Simulation summary

compound  symmetry  functional  result
PbCuAsO4  #2  HSE06+D3  volume of the conventional unit cell (14 atoms) 206.8 Å³; volume per atom 14.77 Å³
Ag2PdSn  Pm  PBE  volume of the conventional unit cell 146.3 Å³; number of formula units Z 2
RbLiMgSe2  #119  r2SCAN  volume of the conventional unit cell (10 atoms) 262.7 Å³; volume per atom 26.27 Å³
SnGe2Se3  #8  PET-OMat-S (machine-learned potential)  volume of the conventional unit cell 307.6 Å³; number of formula units Z 2
Ba2TiTaO6  #123  r2SCAN  volume of the conventional unit cell (Z = 1) 133.4 Å³; volume per atom 13.34 Å³
InAl5  #12  MACE-MPA-0 (machine-learned potential)  volume of the conventional unit cell 217.1 Å³; number of formula units Z 2; volume per atom 18.09 Å³
WNF  #88  r2SCAN  volume of the conventional unit cell 591.4 Å³; number of formula units Z 16; volume per atom 12.32 Å³
TlNbO3  #109  r2SCAN  volume of the conventional unit cell (40 atoms) 610.0 Å³
Li2H6PtO6  #147  r²SCAN+D3(BJ)  volume of the conventional unit cell 108.6 Å³; number of atoms in the cell 15
NbOI3  C2/m  MACE-MPA-0+D3(BJ) (machine-learned potential)  volume of the conventional unit cell (Z = 4) 616.8 Å³; volume per atom 30.84 Å³
GdPd3  #221  B3LYP  volume of the conventional unit cell (Z = 1) 73.80 Å³
In2NAs  #160  PET-OMAD-S (machine-learned potential)  volume of the conventional unit cell (hexagonal axes, Z = 3) 256.0 Å³
SrAg4BaO4  #5  PBE  volume of the conventional unit cell 390.8 Å³; number of formula units Z 2; volume per atom 19.54 Å³
ordered GeS0.5Te0.5  #31  LDA  volume of the conventional unit cell 184.0 Å³; number of atoms in the cell 8; volume per atom 23.00 Å³
BiSe2S3F  #1  r²SCAN+D3(BJ)  volume of the conventional unit cell (Z = 1) 170.7 Å³
VCl3  P-31m  rVV10  volume of the conventional unit cell 178.7 Å³; number of atoms in the cell 8; volume per atom 22.34 Å³